Simulation summary

With r2SCAN, we obtain for Ga₂InAu₆ [C2/c] a number of electrons in occupied 4s states per Ga atom of 1.4, an EF-referenced center of mass of the occupied Ga 4s partial DOS of -6.56 eV, a number of electrons in occupied 4p states per Ga atom of 2.3 and an EF-referenced center of mass of the occupied Ga 4p partial DOS of -4.19 eV.

Calculations on Ga₃AgLa₂ [P3m1] with r2SCAN yield a number of electrons in occupied 4s states per Ga atom of 1.1, an EF-referenced center of mass of the occupied Ga 4s partial DOS of -6.34 eV, a number of electrons in occupied 4p states per Ga atom of 2.1 and an EF-referenced center of mass of the occupied Ga 4p partial DOS of -2.15 eV.

With r2SCAN, we obtain for Sn₂Ga₂Y [Cmcm] a number of electrons in occupied 5s states per Sn atom of 1.5, an EF-referenced center of mass of the occupied Sn 5s partial DOS of -7.06 eV, a number of electrons in occupied 5p states per Sn atom of 2.5 and an EF-referenced center of mass of the occupied Sn 5p partial DOS of -3.05 eV.

Calculations on C₁₂H₁₆N₂NiO₈ [P1̄] with r2SCAN+rVV10 yield a number of electrons in occupied 2p states per N atom of 3.6, a centroid of the occupied N 2p PDOS (E_VBM = 0) of -5.16 eV, a number of electrons in occupied 1s states per H atom of 0.5, a centroid of the occupied H 1s PDOS (E_VBM = 0) of -6.97 eV, a number of electrons in occupied 3d states per Ni atom of 8.2 and a centroid of the occupied Ni 3d PDOS (E_VBM = 0) of -1.40 eV.

With r2SCAN, we obtain for PdCm4O7 [P-1] a number of electrons in occupied 2p states per O atom of 4.8 and a centroid of the occupied O 2p PDOS (E_VBM = 0) of -3.02 eV.

With r2SCAN, we obtain for Rh₄Mg₃Si [I4/mmm] a number of electrons in occupied 4d states per Rh atom of 8.7, an EF-referenced center of mass of the occupied Rh 4d partial DOS of -2.30 eV, a number of electrons in occupied 3p states per Si atom of 2.9 and an EF-referenced center of mass of the occupied Si 3p partial DOS of -4.21 eV.

Calculations on CaLaAgSe2S [Cmcm] with r2SCAN+rVV10 yield a number of electrons in occupied 4d states per Ag atom of 9.8, a centroid of the occupied Ag 4d PDOS (E_VBM = 0) of -4.00 eV, a number of electrons in occupied 5d states per La atom of 1.9, a number of electrons in occupied 4f states per La atom of 0.2, a centroid of the occupied La 4f PDOS (E_VBM = 0) of -1.31 eV and a number of electrons in occupied 4p states per Se atom of 4.9.

With r2SCAN, we obtain for Co₆Sc₃P₅ [Pmmn] a number of electrons in occupied 3d states per Sc atom of 2.0, an EF-referenced center of mass of the occupied Sc 3d partial DOS of -2.68 eV, a number of electrons in occupied 3d states per Co atom of 8.0, an EF-referenced center of mass of the occupied Co 3d partial DOS of -2.19 eV, a number of electrons in occupied 3p states per P atom of 3.8 and an EF-referenced center of mass of the occupied P 3p partial DOS of -4.97 eV.